Within r²SCAN, Ti3VMo in P21/m is found to have a bulk modulus of 128 GPa.
The P 2p core level of ordered Ga0.25Al0.75P in P-43m (reference: CoP, in space group 62) was studied in r²SCAN, where its binding energy from the valence band top equals 127.36 eV, its binding energy shift equals -2.14 eV, its initial state part of the shift equals -2.85 eV and its screening part of the shift equals 0.71 eV.
Within PBEsol with spin–orbit coupling, shandite-type Pd3Tl2S2 is found to have a resistivity rise at 300 K of 0.35 % per K, a resistivity at 77 K of 12 μΩ cm, a resistivity of 8nm wire along best of three axes at 300 K of 99 μΩ cm, a current weighted mean free path at 300 K of 5.3 nm, a Drude lifetime at 300 K of 11 fs and an electronic thermal conductivity by Wiedemann Franz at 300 K of 12 W/(m K).
Within r²SCAN, Ca2AgUS5 in Cmc21 is found to have a field gradient Vzz (Ag) of -9.79 ×10²¹ V/m² and a field gradient's asymmetry (Ag) of 0.69.
Within r²SCAN+U, RbMnCl2F in P4/mmm is found to have a mean Bader basin volume (Rb) of 25.7 Å³, a mean Bader basin volume (Mn) of 11.1 Å³, a mean Bader basin volume (Cl) of 29.4 Å³ and a mean Bader basin volume (F) of 16.4 Å³.
Within r²SCAN with spin–orbit coupling, Na3AlTe3 in P21/c is found to have a valence spin splitting of 0.00 meV, a valence spin splitting coefficient α of 0.00 eV Å, a conduction spin splitting of 0.00 meV and a conduction spin splitting coefficient α of 0.00 eV Å.
Within r²SCAN, Ra5AmO6 in C2/m is found to have a formation energy of -2.54 eV/atom.
VMnRu2 in P4/mmm was studied in r²SCAN with spin–orbit coupling, where its magnetic anisotropy constant equals -1.29 MJ/m³ and its magnetic anisotropy energy equals -0.44 meV per magnetic atom.
Ru2ZnSb in Fm-3m was studied in r²SCAN, where its elastic constant (C11) equals 352 GPa, its elastic constant (C12) equals 140 GPa and its elastic constant (C44) equals 96.8 GPa.
TiNiCuAl in F-43m (biaxially strained by -0.5% in the (001) plane) was studied in MACE-MPA-0 (machine-learned potential), where its volume equals 13.2 Å³/atom.
The (103) surface of TbFeB in Pnma was studied in r²SCAN, where its work function equals 3.65 eV.
Hg2GeS4 in I-4 was studied in r²SCAN, where its r2SCAN gap without the coupling equals 1.40 eV.